Simulation summary

When Mn₂CoGa₃ intermetallic (space group P4/mmm, No. 123) is calculated with r²SCAN, the largest atom-resolved magnetic moment is 3.39 Bohr magnetons, the saturation magnetization is 0.00 T, the absolute spin polarisation at the Fermi level is 0.00 % and the energy of the lowest non-ferromagnetic order relative to the ferromagnetic state is -35 meV per magnetic atom.

When a Li antisite on the Nb site (Li_Nb) in ferroelectric lithium niobate is calculated with r²SCAN with HSE06 band edges, the number of unpaired spins in charge state +1 is 1, the number of unpaired spins in charge state 0 is 0.00 and the number of unpaired spins in charge state -4 is 0.00.

We ran SevenNet-l3i5 (machine-learned potential) on RhNi₆Cu₅ intermetallic (space group Immm, No. 71) and found that its incompressibility is 173 GPa.

We ran r²SCAN on Ca₂Pd₄BiSb₃ (calcium palladium bismuth antimonide) (space group P4̄m2, No. 115) and found that its unscreened Drude ħω_p is 4.07 eV, its lowest unscreened intraband plasma energy over electric-field directions is 3.76 eV, its lowest plasmon energy is 13.03 eV, its localised surface plasmon Q factor (−ε1/ε2) for 633 nm light is 1.0, its solar-weighted absorptance of an optically thick sample is 39 % and its visible transmittance T_vis at a film thickness of 10 nm is 55 %.

We ran r²SCAN on Sr₂Pt₃GaAl₄ intermetallic (space group P4̄m2, No. 115) (remark: metallic, and in good metals electrons carry most of the heat) and found that its B/G is 3.66, its longitudinal acoustic velocity is 4.09 km s⁻¹, its transverse acoustic velocity is 1.83 km s⁻¹, its mean acoustic wave velocity is 2.06 km s⁻¹, its T_Debye is 226 K and its amorphous limit of the lattice thermal conductivity is 0.59 W m-1 K-1.

We ran r²SCAN on Li4Al3Ge3O12I (space group P-43n) and found that its modulus of rigidity is 30.3 GPa, its Young modulus is 77.2 GPa, its Poisson coefficient is 0.28, its mass per unit volume is 3.23 g/cm^3, its hydrostatic bulk modulus is 57.2 GPa and its universal anisotropy index (5G_V/GR + KV/KR − 6) is 0.63.

When HfAu₂Zn intermetallic (space group P4/mmm, No. 123) is calculated with OFR2, the average volume per atom is 17.0 Å^3/atom.

We ran SCAN+rVV10 on WMoSi₃C₅ (space group R3m, No. 160) and found that its density of states N(E) averaged over approximately EF ± 0.2 eV is 0.313 states/eV per atom.

When TiPdCu₂ intermetallic (space group Pmmn, No. 59) is calculated with r²SCAN, the number of 3d electrons per titanium atom in filled states is 2.9, the normalized first moment of the occupied Ti 3d projected density of states about EF is -2.35 eV, the number of 4d electrons per palladium atom in filled states is 9.3, the normalized first moment of the occupied Pd 4d projected density of states about EF is -3.97 eV, the number of 3d electrons per copper atom in filled states is 9.7 and the normalized first moment of the occupied Cu 3d projected density of states about EF is -3.22 eV.

When Nb₄VSn₂ intermetallic (space group R3̄m, No. 166) is calculated with r²SCAN with spin–orbit coupling, the local orbital moment on V for spin quantisation along the c axis is -0.018 Bohr magnetons and the orbital contribution to the V magnetic moment with spins oriented along the a axis is -0.036 Bohr magnetons.

When Ag₂FeSbO₆ (space group P2₁/c, No. 14) is calculated with r²SCAN+U, the magnetic moment is 0.00 μB per atom.

We ran r²SCAN+rVV10 on CrTeSe₄ (space group P2/m, No. 10) (T/K = 300) and found that its median group speed of heat-carrying modes in the direction of poorest heat conduction is 0.96 km s⁻¹ and its median lifetime of phonons carrying heat along the worst-conducting direction is 43 ps.

We ran r²SCAN on Tm2Co3Ga9 (space group Cmcm) and found that its mean atoms-in-molecules (AIM) basin volume for Tm is 14.9 Å^3, its mean atoms-in-molecules (AIM) basin volume for Co is 14.1 Å^3 and its mean atoms-in-molecules (AIM) basin volume for Ga is 15.5 Å^3.

We ran r²SCAN0 on Ge5Si (space group P3m1) (-0.8% uniaxial strain along [0001]) (remark: doubtful: the run may have ended in a false, metastable or unconverged electronic or spin state) and found that its calculated band gap is 1.68 eV.

We ran a learned potential on amorphous Ge22Ga13Si9Se56 and found that its ρ_mass is 4.317 g/cm^3, its atom density is 36.211 atoms/nm³ and its mean number of nearest neighbours per atom is 3.019.

We ran r²SCAN with HSE06 band edges on interstitial O (Oᵢ) in AgCuGa₂O₄ (silver copper gallium oxide) (space group P6̄m2, No. 187) and found that its zero-phonon energy for electron capture at a centre of charge +1 is 0.92 eV, its lattice relaxation energy for electron capture by the +1 charge state is 0.27 eV, its mean phonon energy ħω for electron capture at q = +1 is 77 meV, its lower-bound Huang-Rhys factor for capture of an electron by the defect with charge +1 is 3.5, its classical barrier height Eb for radiationless electron capture at defect charge +1 is 0.39 eV and its peak photon energy emitted if electron capture by the +1 charge state is radiative is 0.65 eV.